r2SCAN gives Ga2IrLa2 (C2/m) a B_0 of 72 GPa.